NaFeN (P6₃mc, #186) | GGA-PBEsol | unit-cell volume (Z = 2) 74.67 Å³